DFT results

Q: What does r²SCAN give for Pb2Si5N8 (space group Pmn21)?
A: The calculated E_gap is 2.46 eV.

Q: What does r2SCAN+rVV10 give for orthorhombic RuSe₂O₆ (space group No. 44)?
A: The calculated E_gap is 0.89 eV.